Co2F8Ge in P-1 by r2SCAN+U => rate of change of the band gap with pressure -8.0 meV/GPa, calculated change in band gap per unit volumetric strain 0.60 eV, calculated hydrostatic deformation potential of the lowest direct gap (dE/d ln V) 0.57 eV, volume scaling exponent of the magnetic moment 0.02, bulk modulus B 74.8 GPa
AgAsCuO4 in I-4 by r²SCAN => rate of change of the band gap with pressure 31.9 meV/GPa, calculated change in band gap per unit volumetric strain -1.54 eV, calculated hydrostatic deformation potential of the lowest direct gap (dE/d ln V) -1.68 eV, volume scaling exponent of the magnetic moment 0.21, bulk modulus B 48.3 GPa